Crystal	Space group	Functional	Bulk modulus [GPa]
SnInCu6	P-6m2, no. 187	DFT-PBEsol	128